{"compound": "L12 Pt3Y", "method": "PBE", "unit cell volume [Å³]": 69.88, "number of atoms in the cell": 4, "volume per atom [Å³]": 17.47}
{"compound": "rock salt CsH", "method": "PET-OMAD-S (machine-learned potential)", "unit cell volume (Z = 4) [Å³]": 244.5, "volume per atom [Å³]": 30.56}